Calculated properties

Q: What does r2SCAN give for AgCuTiTe3 (C2/m)?
A: The electronic band gap at the r2SCAN level without SOC is 0.15 eV.

Task: estimate the r2SCAN result for K2Al2O(PO4)2 (P-1).
Answer: electronic band gap at the r2SCAN level without SOC 5.57 eV